First-principles data

| compound | symmetry | case | method | remark | result | experimental value |
|---|---|---|---|---|---|---|
| B19 MoRh | - | - | PET-MAD-S 1.6 (machine-learned potential) | - | lowest optical phonon at the zone centre (negative if imaginary) 120.9 cm⁻¹ | - |
| wurtzite GaN | P63mc | C on N's site next to Ca on Ga's site | DFT-r2SCAN | C_N–Ca_Ga(+4) may not be converged | transition level above valence band (+4/+2) 0.07 eV | - |
| Mg5Sb4Sr | P-3m1 | - | r2SCAN+rVV10 | - | percent change of axes for 1 percent of volume (a) 0.31; percent change of axes for 1 percent of volume (c) 0.37 | - |
| Ag2GaSbTe4 | Fmm2 | - | r2SCAN+rVV10 | - | states at Fermi level with spin-orbit coupling 0.03 per eV per atom | - |
| Ba3In3Zn8 | Immm | - | DFT-r2SCAN | - | states at the Fermi level per eV per atom of its element (Ba 5d) 0.98; states at the Fermi level per eV per atom of its element (Zn 3d) 0.007; states at the Fermi level per eV per atom of its element (In 5s) 0.080; states at the Fermi level per eV per atom of its element (In 5p) 0.61 | - |
| ClFRb | I4/mmm | - | PBEsol+D3(BJ) | - | lowest optical phonon at the zone centre (negative if imaginary) 39.68 cm⁻¹ | - |
| Bi3Zr | I4/mcm | - | r2SCAN+D4 | - | density 10.31 g/cm³; energy above competing phases 143 meV/atom; states at Fermi level 0.54 per eV per atom | - |
| Cl8NaPu2Tl | P2/m | - | r2SCAN+U | - | field gradient Vzz (Na) 0.90 ×10²¹ V/m²; field gradient's asymmetry (Na) 0.34; quadrupole coupling size (Na) 2.26 MHz; highest NQR line (Na) 1.15 MHz; field gradient Vzz (Tl) 8.26 ×10²¹ V/m²; field gradient's asymmetry (Tl) 0.66 | - |
| Br4HgSr | I4_1/a | - | r2SCAN+rVV10 | - | energy above hull 22 meV/atom; cohesive energy 2.90 eV/atom; density 5.28 g/cm³; formation energy with spin-orbit coupling -1.457 eV/atom | - |
| B8Ir4Nb3V5 | Pm | - | DFT-r2SCAN | - | resistivity times mean free path along worst axis 26.4 ×10⁻¹⁶ Ω m² | - |
| LiAg3Sr4As4 | I-42m | - | DFT-PBEsol | - | bulk modulus 52 GPa | - |
| SSe3SnV | Pm | two-dimensional structure, 1-layer slab | rVV10 | - | cleavage energy 0.4 J/m² | - |
| LaPSeSr | R3m | - | DFT-HSE06 | - | theoretical band gap 1.6 eV | - |
| I8K6Yb | Fm-3m | - | r2SCAN+rVV10 | - | energy above hull 11 meV/atom; cohesive energy 2.99 eV/atom; density 3.51 g/cm³; formation energy with spin-orbit coupling -1.670 eV/atom | - |
| HfMnTe4 | P2/m | - | r2SCAN+rVV10 | - | volume 29 Å³ per atom | - |
| Y2ScMg6 | P6/mmm | - | DFT-r2SCAN | - | electrons per atom (filled shells, Y 4d) 2.7; band centre from the Fermi level (filled shells, Y 4d) -1.19 eV; electrons per atom (filled shells, Sc 3d) 2.0; band centre from the Fermi level (filled shells, Sc 3d) -0.89 eV | - |
| monoclinic gallium monotelluride | - | - | r2SCAN, corrected for spin-orbit coupling | - | energy of formation -0.4 eV per atom | formation enthalpy -78 kJ/mol (298 K, calorimetry) |
| iron monoboride (FeB) | Cmcm | (1 1 1) surface plane | RPBE | on (111), O next to Fe, H to B and Fe | barrier to splitting gaseous H2O in RPBE 0.95 eV; transition-state energy for splitting H2O in RPBE 0.95 eV; energy of H2O's fragments side by side in RPBE 0.39 eV | - |
| CoNiScSn | F-43m | - | DFT-r2SCAN | - | electrons per atom (filled shells, Sn 5s) 1.4; band centre from the Fermi level (filled shells, Sn 5s) -8.76 eV; electrons per atom (filled shells, Sn 5p) 3.3; band centre from the Fermi level (filled shells, Sn 5p) -3.85 eV | - |
| Cl2Cs2F4Pa | C2/m | - | r2SCAN+rVV10 shifted to the HSE06 gap | - | refractive index at 589 nm (at 25° from c) 1.55; refractive index at 589 nm (along b) 1.57; refractive index at 589 nm (at 21° from a) 1.61 | - |
| YMgNiZn | F-43m | - | DFT-r2SCAN | - | interband ε2 (3 eV) 8.2; interband ε2 (5 eV) 7.2 | - |
| B2CaO6Sr2 | C2/m | - | DFT-r2SCAN | - | rms displacement at 298 K (Sr, a) 0.075 Å; rms displacement at 298 K (Sr, b) 0.094 Å; rms displacement at 298 K (Sr, c) 0.094 Å; rms displacement at 298 K (Ca, a) 0.076 Å; rms displacement at 298 K (Ca, b) 0.076 Å; rms displacement at 298 K (Ca, c) 0.079 Å | - |
| Fm-3m NaF(100) on Cmc21 Si2N2O(110) | - | - | r2SCAN+rVV10 with HSE06 band edges | - | valence offset (film less substrate) -3.07 eV; conduction offset (film less substrate) -0.885 eV | - |
| Ba3LaNb2O9 | P-3m1 | - | DFT-r2SCAN | - | field gradient Vzz (La) -14.9 ×10²¹ V/m²; field gradient's asymmetry (La) 0.00; quadrupole coupling size (La) 74.2 MHz; highest NQR line (La) 15.9 MHz; field gradient Vzz (Nb) 0.71 ×10²¹ V/m²; field gradient's asymmetry (Nb) 0.00 | - |
| Cu2FS | Imma | - | DFT-r2SCAN | - | electrons per atom (filled shells, Cu 3d) 9.6; band centre from the Fermi level (filled shells, Cu 3d) -2.20 eV; electrons per atom (filled shells, S 3p) 4.8; band centre from the Fermi level (filled shells, S 3p) -4.43 eV; electrons per atom (filled shells, F 2p) 5.7; band centre from the Fermi level (filled shells, F 2p) -5.02 eV | - |
| NaWF6 | C2/m | - | r2SCAN+U | - | hole mass (along b) 38 m_e; hole mass (at 8° from c) 38 m_e | - |
| AuHfPdRh | Pmmm | - | DFT-r2SCAN | - | field gradient Vzz (Pd) -7.35 ×10²¹ V/m²; field gradient's asymmetry (Pd) 0.48; quadrupole coupling size (Pd) 117 MHz; highest NQR line (Pd) 33.8 MHz | - |
| GaAl3P4 | P-43m | - | DFT-r2SCAN | - | Frohlich coupling (hole) 0.35; Frohlich coupling (electron) 0.34 | - |
| YNb2Si2 | I4/mmm | - | DFT-r2SCAN | - | interband ε2 (3 eV) 19; interband ε2 (5 eV) 9.7 | - |
| Bi3TaO7 | P-1 | interstitial Ta | DD-RSH-CAM | - | transition level above valence band (+5/+4) 2.86 eV; transition level below conduction band (+5/+4) 1.44 eV; transition level above valence band (+4/+1) 2.96 eV; transition level below conduction band (+4/+1) 1.34 eV | - |
| Sc6SeS3 | P21/m | - | DFT-r2SCAN | - | elastic constant (C11) 161 GPa; elastic constant (C12) 52.1 GPa; elastic constant (C13) 56.5 GPa; elastic constant (C22) 167 GPa; elastic constant (C23) 55.5 GPa; elastic constant (C33) 137 GPa | - |
| amorphous Zr56P25Ir14Si5 | - | - | DFT-r2SCAN | a learned potential made the glass | density 7.64 g/cm³ | - |